In3Ga2AlP6 (Cm); DFT (r2SCAN); unit cell volume (24 atoms) 549.5 Å³
GaHfSb (P4/nmm, No. 129); r2SCAN+SOC; unit cell volume 127.6 Å³; number of atoms in the cell 6
Ga4P3As (P3m1, No. 156); MS2; unit cell volume 170.1 Å³; number of formula units Z 1
In2GaAlAs4 (Pm); MACE-MPA-0 (machine-learned potential); unit cell volume 212.5 Å³; number of formula units Z 1
Ga5P4As (R3m, No. 160); MACE-MPA-0+D3(BJ) (machine-learned potential); unit cell volume (hexagonal axes) 622.2 Å³; number of formula units Z 3
Sn4CoMn (I422, No. 97); DFT-PBE (remark: doubtful); unit cell volume (12 atoms) 232.8 Å³
IrTi2Ge2 (P4/mbm, No. 127); MACE-MPA-0 (machine-learned potential); unit cell volume 154.3 Å³; number of atoms in the cell 10
Co3FeTa2 (R-3m, No. 166); DFT (r2SCAN); unit cell volume (hexagonal axes) 235.1 Å³; number of atoms in the cell 18